Computed values

According to DFT (r2SCAN), Na4RuN3 (space group No. 9) has a principal component of the electric field gradient at the ruthenium site of -10.0 ×10²¹ V/m², an asymmetry parameter of the electric field gradient at Ru of 0.69, a magnitude of the Ru quadrupole coupling constant of 111 MHz and a highest ν_NQR(Ru) of 31.0 MHz.
According to Boltzmann equation in r²SCAN+rVV10, with Cd's mass set to 200.6, CsLiCdTe2 (space group No. 119) (temperature: 300, mass of: Cd, mass: 200.6) has a wave-like tunneling fraction of the lattice thermal conductivity at 300 K from the Boltzmann transport equation in r2SCAN with the mass of one element altered of 3.00 %, a relative weight of four-phonon processes in the scattering of heat-conducting phonons at 300 K after changing the mass of one atomic species (r2SCAN Boltzmann transport) of 17.0 %, a Λ_50 at 300 K (phonon BTE, r2SCAN, mass of one element changed) of 23.1 nm, a lattice thermal conductivity along the a axis at 300 K from the Boltzmann transport equation in r2SCAN with the atomic mass of one element changed of 1.38 W/m-K, a b-direction κ_ph at 300 K from the Peierls–Boltzmann equation at the r²SCAN level, with one element assigned a different atomic mass of 1.38 W/m-K and a c-axis lattice thermal conductivity at 300 K from the Boltzmann transport equation in r2SCAN with the atomic mass of one element altered of 0.77 W/m-K.
According to r²SCAN+U+rVV10 shifted to the HSE06 gap, Fe2OsBr8 (space group No. 12) has an index of refraction along b at a wavelength of 589 nm of 2.33, a RI at 589 nm (close to the ab-plane normal) of 2.66 and a 589 nm refractive index along an indicatrix axis inclined at 8° to a of 2.88.
At the HSE06+D3(BJ) level, C12H4Sb2Se2 (space group No. 2) (remark: doubtful: it includes the strain energy of another functional's geometry) shows a heat of formation of 0.5 eV per atom.
At the DFT (r2SCAN) level, YSc3Al8 (space group No. 160) shows a 400–700 nm absorption cross section per volume of a sphere in water in the small-particle limit of 14 μm²/μm³ and a 700–1350 nm absorption cross section per volume of a sphere in water in the small-particle limit of 3.8 μm²/μm³.
According to DFT (r2SCAN), CaNb2O3(PO4)2 (space group No. 15) has a hull distance of 0.0 meV per atom, a cohesion energy of 6.17 eV per atom and a density of 3.65 g cm⁻³.
According to DFT (r2SCAN), Sr2MgZn7 (space group P-4m2) has an electronic density of states at the Fermi level N(E_F) of 0.51 per eV per atom.
According to DFT (r2SCAN), KSrVO4 (space group P212121) has an electron band mass of 16.00 m0.
According to DFT (r2SCAN), CaMgNi (space group No. 62) has a magnitude of the Mg quadrupole coupling constant of 1.95 MHz, a highest ν_NQR(Mg) of 0.578 MHz, a principal component of the electric field gradient at the nickel site of -1.20 ×10²¹ V/m², an asymmetry parameter of the electric field gradient at Ni of 0.36, a magnitude of the Ni quadrupole coupling constant of 4.70 MHz and a highest ν_NQR(Ni) of 2.40 MHz.
At the DFT (r2SCAN) level, Mg2TiRh4Sn (space group No. 123) shows a 5p-projected electron count per Sn site in the occupied bands of 3.0 and a tin 5p band centre (filled states only, Fermi level at zero) of -4.37 eV.
According to DFT (r2SCAN), Y2CoRu (space group No. 225) has a shortest Y–Co distance of 2.95 Å and a shortest Y–Ru distance of 2.95 Å.
According to DFT (r2SCAN), the (010) BaCuP2O7 surface (space group No. 2) (2 O termination above Cu) has an outward displacement of the outermost O atoms relative to the slab centre of -0.05 Å.
At the r²SCAN+rVV10 level, Ti3SeS5 (space group No. 31) shows a heat of formation of -1.5 eV per atom.
At the r²SCAN with HSE06 band edges level, WSi2 on a Si (111) substrate, with interfacial S (remark: this method failed its lab check) shows a Schottky barrier height for electrons of 0.38 eV and a Schottky barrier height for holes of 0.74 eV.
According to DFT (r2SCAN), K3InV2O8 (space group No. 164) has a 3d-projected electron count per V site in the occupied bands of 3.0, a barycentre of the filled part of the V 3d band referenced to the valence band edge E_v of -2.76 eV, a 2p-projected electron count per O site in the occupied bands of 4.9 and a barycentre of the filled part of the O 2p band referenced to the valence band edge E_v of -1.71 eV.
According to r²SCAN+rVV10, a neutral V-on-Hf antisite (next to 12 Fe and 4 Hf) in Hf3VFe8 (space group R3m) (36-atom cell) (remark: doubtful) has an electronic density of states near the Fermi level (within about 0.4 eV) of 0.713 states/eV per atom, a spin polarisation of the electronic states near the Fermi level of -32.49 %, a total spin moment m_s of the cell of 40.75 μB and a max. atomic spin moment m_s of 2.520 μB.
According to r²SCAN+U, Tl4VF7 (space group C2/m) has an electron effective mass along [010] of 41 m0.
At the DFT (r2SCAN) level, CaCrNiP2 (space group I-4m2) shows a μ_0M of 0.28 T and a DOS spin polarization at E_F of 68 %.
At the hybrid DFT (HSE06) level, Gd6MoO12 (space group No. 148) shows an electronic part of the relative permittivity (ε_el) of 4.32, a refractive index n of 2.08, a Δn of 0.057, a sub-bandgap reflectance of 0.123 and an electronic polarizability of 33.5 Å³ per formula unit.
According to r²SCAN+rVV10, a 2D sheet of Pt3SeS5 (space group No. 8) (2L) has a m_h* (harmonic average over directions) of 0.766 m0.
According to DFT (r2SCAN), the neutral point defect V(Ti) (13-fold site) in Ti3IrCo2 (space group No. 123) (24-site supercell, all Δμ = 0 relative to the elemental phases) (remark: doubtful: it includes the strain energy of another functional's geometry) has an energy of formation of 2.3 eV.
According to MACE-MPA-0+D3(BJ) (machine-learned potential), Ca2AsPS6 (space group R3) (remark: without LO-TO splitting) has a top zone-centre optical mode of 516 cm⁻¹.
According to DFT (r2SCAN), ScZr2Ti3N6 (space group No. 12) has a wavelength of the reflectance dip of 410 nm and a reflectivity at the bottom of the spectral dip of 13 %.
At the DFT (r2SCAN) level, CaAgVO4 (space group No. 62) shows a shortest V–O distance of 1.69 Å, a shortest Ag–O distance of 2.23 Å and a shortest Ca–O distance of 2.35 Å.
At the DFT (r2SCAN) level, PdPtZn6 (space group No. 69) shows an interband contribution to ε_2 at 0.5 eV of 62, an interband contribution to ε_2 at 0.75 eV of 48, an interband contribution to ε_2 at 1 eV of 42, an interband contribution to ε_2 at 1.25 eV of 31, an interband contribution to ε_2 at 1.5 eV of 22 and an interband contribution to ε_2 at 2 eV of 13.
At the r²SCAN+rVV10 level, AsSe2 (space group No. 12) shows a ∂E_g/∂p of -59.2 meV/GPa, a computed volumetric deformation potential of the energy gap of 1.29 eV and an inverse volume compressibility of 21.7 GPa.
At the DFT (r2SCAN) level, Ca5Rh2 (space group No. 15) shows a mean atomic volume of 28 A^3/atom.
According to r²SCAN+rVV10, YAgTe2 (space group No. 38) has an interband contribution to ε_2 at 0.5 eV of 0.00, an interband contribution to ε_2 at 0.75 eV of 0.10, an interband contribution to ε_2 at 1 eV of 1.8, an interband contribution to ε_2 at 1.25 eV of 6.0, an interband contribution to ε_2 at 1.5 eV of 6.4 and an interband contribution to ε_2 at 2 eV of 7.4.
At the hybrid DFT (HSE06) level, Cl on Te's site next to P on Te's site in ZnTe (space group F-43m) shows a binding energy E_b (Fermi energy at the valence band edge, positive if bound) of 0.43 eV, a binding energy E_b (Fermi energy at mid-gap, positive if bound) of 0.43 eV and a binding energy E_b (neutral defects, positive if bound) of 2.66 eV.
At the r²SCAN+SOC level, PtPd2Au (space group No. 123) ((001) biaxial strain, ε = +2%) shows an electronic density of states near the Fermi level (within about 0.2 eV) of 1.226 states/eV per atom, an average electron speed at the Fermi level of 2.737 10⁵ m/s and a mean in-plane stress σ_∥ (positive = tensile) of 2.502 GPa.
At the DFT (r2SCAN) level, SrZnAl2S5 (space group No. 33) shows a density of 2.70 g cm⁻³, an energy relative to competing phases of 125 meV per atom and a cohesion energy of 4.22 eV per atom.
At the r²SCAN+U level, SrNi2V2O8 (space group I41cd) shows a Sr-projected ⟨ω_ph⟩ of 105 cm⁻¹, a Ni-projected ⟨ω_ph⟩ of 220 cm⁻¹, a V-projected ⟨ω_ph⟩ of 420 cm⁻¹ and an O-projected ⟨ω_ph⟩ of 441 cm⁻¹.